DFT results

Crystal  Symmetry  Method  Result
Sr2ZnCoO2S2  P3m1  DFT (r2SCAN)  volume of the unit cell (8 atoms) 150.7 Å³
MoTaN2  No. 36  DFT-PBEsol  volume of the unit cell 164.7 Å³; number of atoms in the cell 16; volume per atom 10.30 Å³